DFT results

Compound & Space group & Functional & Reflectivity at 450 nm [%] & Reflectivity at 550 nm [%] & Reflectivity at 633 nm [%] & Reflectivity at 650 nm [%] \\
\hline
tetragonal AgSrO₂ & P4/mmm & r2SCAN & 16 & 20 & 51 & 54 \\
monoclinic PdNa₃As₃ & C2/m & r2SCAN & 29 & 30 & 28 & 28 \\